{"formula": "LaGa2Ge2", "sg": "I4/mmm, #139", "xc": "PBEsol", "density of states N(E) averaged over approximately EF ± 0.2 eV [states/eV per atom]": 0.368, "elastic constant C11 [GPa]": 110.3, "elastic constant C12 [GPa]": 74.88, "elastic constant C13 [GPa]": 35.38, "elastic constant C33 [GPa]": 158.2, "elastic constant C44 [GPa]": 28.49}
{"formula": "MgMnP", "sg": "P4/nmm, #129", "case": "(100) slab, slab thickness = 7.4 Å", "xc": "PBEsol", "density of states N(E) averaged over approximately EF ± 0.2 eV [states/eV per atom]": 0.591, "spin polarisation near the Fermi level [%]": 11.47, "highest spin moment of any atom [μ_B]": 2.300}